{"formula": "InAu2GeTe4", "sg": "I-4", "xc": "r2SCAN+rVV10", "size of the Ge NMR quadrupolar coupling C_Q [MHz]": 1.95, "highest-frequency Ge NQR line [MHz]": 0.325, "zz component of the Te electric-field-gradient tensor in its principal axis system [×10²¹ V/m²]": -18.8, "η of the EFG at Te": 0.92}
{"formula": "ZnSm2BaO5", "sg": "Pnma", "xc": "r²SCAN", "44 component of the elastic stiffness tensor in Voigt notation [GPa]": 53.6, "55 component of the elastic stiffness tensor in Voigt notation [GPa]": 77.5, "66 component of the elastic stiffness tensor in Voigt notation [GPa]": 30.7}
{"formula": "a-Zr0.6Ta0.34Si0.06", "xc": "r²SCAN", "remark": "a learned potential made the glass; this method failed its lab check", "total thermal conductivity at 300 K [W/m-K]": 5.36, "κ_el(300 K) [W/m-K]": 4.86, "vibrational thermal conductivity at 300 K [W/m-K]": 0.50}
{"formula": "Tm6ReO12", "sg": "R-3", "case": "(14-50) surface, ending in Tm2O2 (out of Tm6ReO8) over 2 O, Tm4ReO6 (out of Tm6ReO8) and 2 O", "xc": "r²SCAN", "γ_surf [J m⁻²]": 1.63}
{"formula": "CsCl-type MgAu", "case": "+0.75% (001) biaxial strain", "xc": "GGA-PBEsol", "calculated band-gap energy [eV]": 0.00}
{"formula": "C9H9N5O", "sg": "P-1", "xc": "r2SCAN+rVV10", "hole mass m_h at 17 degrees from [011] [m₀]": 8.1, "hole mass m_h at 18 degrees from [11−1] [m₀]": 9.2, "hole mass m_h at 22 degrees from [1−11] [m₀]": 23}
{"formula": "Bi2CaO6", "sg": "P-31m", "xc": "GGA-PBEsol", "CBM effective mass [m₀]": 0.33}
{"formula": "TaBiO4", "sg": "P-1", "xc": "r²SCAN", "hole–LO-phonon Fröhlich coupling α_h": 3.11, "hole-polaron binding energy E_b [meV]": 222, "average energy of the polar longitudinal-optic modes [meV]": 68}
{"formula": "2H-WSe2", "case": "nearest-neighbor H_i–Cl_Se pair", "xc": "HSE", "binding energy for Cl_Se[1+] + H_i[1+] -> (Cl_Se–H_i)[2+] (positive = bound) [eV]": -0.48, "binding energy for Cl_Se[1+] + H_i[0] -> (Cl_Se–H_i)[1+] (positive = bound) [eV]": 0.14, "binding energy for Cl_Se[0] + H_i[0] -> (Cl_Se–H_i)[0] (positive = bound) [eV]": 0.82, "binding energy for Cl_Se[0] + H_i[0] + e⁻ -> (Cl_Se–H_i)[1-] (positive = bound) [eV]": 0.96}
{"formula": "Nb2Nd4Na2K2O13", "sg": "C2/c", "xc": "r²SCAN", "heat of formation [eV/atom]": -3.06}
{"formula": "PuCu2Ba3O9", "sg": "C2/m", "xc": "r2SCAN+U", "total magnetic moment per atom [μ_B/atom]": 0.00}
{"formula": "RuAc3O8", "sg": "C2/m", "xc": "r²SCAN", "Ru–O nearest-neighbor distance [Å]": 1.78, "Ac–O nearest-neighbor distance [Å]": 2.41}
{"formula": "GaV2C(11-20) slab", "sg": "R-3m", "case": "film 8.7 angstroms in thickness", "xc": "MS0", "remark": "doubtful: it includes the strain energy of another functional's geometry", "γ_surf [J m⁻²]": 2.56}
{"formula": "SnP3", "sg": "R-3m", "xc": "r²SCAN", "ħω_p,a [eV]": 3.2, "ω_p (E ∥ c) [eV]": 4.5}
{"formula": "RhMg2Sr", "sg": "Cmcm", "xc": "r²SCAN", "heat of formation [eV/atom]": -0.33}
{"formula": "Nb5Ge2Sb", "sg": "Fmmm", "case": "As_Sb, 1 out of 4", "xc": "GGA-PBEsol", "DOS within ~0.4 eV of E_F [states/eV per atom]": 0.563}
{"formula": "NiSbSe4", "sg": "P2/m", "xc": "r2SCAN+rVV10", "bulk modulus B [GPa]": 40}
{"formula": "GaAlSb2O8", "sg": "P2", "case": "-1% (001) biaxial strain", "xc": "r2SCAN+rVV10", "energy difference ΔE with respect to the unstrained lattice [meV/atom]": 2.642, "avg. in-plane stress (+ = tension) [GPa]": -4.219}
{"formula": "Sc6TeO12", "sg": "R-3", "xc": "r²SCAN", "CBM effective mass [m₀]": 2.50}
{"formula": "GaPdZrLi", "sg": "P-43m", "xc": "HSE", "calculated band-gap energy [eV]": 0.00}
{"formula": "Au4RuY5", "sg": "P4/mmm", "xc": "r²SCAN", "N(E_F) including spin-orbit coupling [per eV per atom]": 0.55}
{"formula": "C22H16O", "sg": "P-1", "xc": "r2SCAN+rVV10", "average volume per atom [Å³ per atom]": 9.2}
{"formula": "Pnma InSbS3(001) on P212121 BaGeO3(001)", "xc": "r2SCAN+rVV10", "work of separation [J m⁻²]": 0.345, "d_min (film–substrate) [Å]": 2.14, "dipole-induced potential shift at the interface [eV]": 1.38}
{"formula": "GaPt3Ca2Si4", "sg": "P-4m2", "xc": "r²SCAN", "Pt 5d electron count per atom (filled states)": 9.0, "occupied Pt 5d band center relative to the Fermi level [eV]": -4.37, "Ga 4s electron count per atom (filled states)": 1.1, "occupied Ga 4s band center relative to the Fermi level [eV]": -7.50, "Ga 4p electron count per atom (filled states)": 2.4, "occupied Ga 4p band center relative to the Fermi level [eV]": -4.56}